Calculated properties

- Pnma NiGe(101) on F-43m TaRuSb(110): r²SCAN+rVV10 (remark: this method failed a lab check: work of separation) ideal work of separation 3.04 J m⁻²
- Ca3SnO(110) (Pm-3m) deposited on Ba2ZnBi2(010) (Ibam): r²SCAN+rVV10 ideal work of separation 0.513 J m⁻², minimum distance across the interface d_min 3.27 angstrom, interface dipole (ID) -0.265 eV
- KLuS2(0001) (R-3m) deposited on CuInS2(101) (I-42d): r²SCAN+rVV10 ideal work of separation 0.295 J m⁻², minimum distance across the interface d_min 3.05 angstrom, interface dipole (ID) -2.99 eV
- MoSi2(001) (I4/mmm) deposited on ZnS(110) (F-43m): r²SCAN+rVV10 (remark: this method failed a lab check: work of separation) ideal work of separation 1.16 J m⁻²
- CdSnP2(110) (I-42d) deposited on CuBr(110) (F-43m): r²SCAN+rVV10 work of separation W_sep 0.99 J m⁻², closest atomic contact across the interface 2.16 angstrom, interfacial dipole step Δ_dip -0.19 eV
- BaO(100) (Fm-3m) deposited on KI(110) (Fm-3m), coincidence cell 2: r²SCAN+rVV10 ideal work of separation 0.289 J m⁻², minimum distance across the interface d_min 2.88 angstrom, interface dipole (ID) -0.500 eV
- Fm-3m RbH(100) on Fm-3m GeTe(100): r²SCAN+rVV10 ideal work of separation 0.300 J m⁻², minimum distance across the interface d_min 3.70 angstrom, interface dipole (ID) -0.928 eV
- CrN(100) (Fm-3m) deposited on KN3(112) (I4/mcm): r²SCAN+rVV10 ideal work of separation 0.637 J m⁻², minimum distance across the interface d_min 2.16 angstrom, interface dipole (ID) 1.38 eV
- Au(111) (Fm-3m) deposited on MgF2(100) (P42/mnm): r²SCAN+rVV10 (remark: this method failed a lab check: work of separation) ideal work of separation 0.319 J m⁻²
- Zr3GeO8(001) (I-42m) deposited on CdS(11-20) (P63mc): r²SCAN+rVV10 ideal work of separation 0.57 J m⁻², minimum distance across the interface d_min 2.32 angstrom
- SrTe(100) (Fm-3m) deposited on MoO3(100) (Pnma): r²SCAN+rVV10 ideal work of separation 0.446 J m⁻², minimum distance across the interface d_min 2.51 angstrom, interface dipole (ID) -1.85 eV
- Pm-3m AuZn(111) on P63/mmc YSF(0001): r²SCAN+rVV10 (remark: this method failed a lab check: work of separation) ideal work of separation 0.37 J m⁻²
- CoAl(110) bonded to Ta2B(101): r²SCAN+rVV10 ideal work of separation 4.26 J m⁻², min(W_sep, 2γ_metal) 4.26 J m⁻², Young contact angle θ_Y 53 °, interfacial spacing d 1.83 angstrom
- Ca3BiN(100) (Pm-3m) deposited on HfO2(001) (Pbca): r²SCAN+rVV10 ideal work of separation 1.81 J m⁻², minimum distance across the interface d_min 1.98 angstrom, interface dipole (ID) -2.72 eV
- Cu(111) on V-ended V3Si(001) (A15 structure): r²SCAN+rVV10 ideal work of separation 3.37 J m⁻², min(W_sep, 2γ_metal) 3.37 J m⁻², Young contact angle θ_Y 35 °, interfacial spacing d 1.11 angstrom
- CuGaTe2(103) (I-42d) deposited on LiBr(100) (Fm-3m): r²SCAN+rVV10 ideal work of separation 0.19 J m⁻², minimum distance across the interface d_min 2.46 angstrom, interface dipole (ID) 0.76 eV